DFT results

| Formula | Space group | Functional | Net magnetic moment [μB/formula unit] |
|---|---|---|---|
| ThTe2 | P-3m1 | r2SCAN | 0.00 |
| CuCoMnGe2 | Pmma | PBE | 0.00 |